Calculated properties

| compound | symmetry | system | method | r2SCAN-calculated fluorine adsorption energy ΔE_F [eV] |
|---|---|---|---|---|
| orthorhombic HfReMn | Amm2, No. 38 | (1 0 0) slab | r²SCAN | -2.787 |
| Nb3Ga2 | P4/mbm | (211) surface | r²SCAN | -2.228 |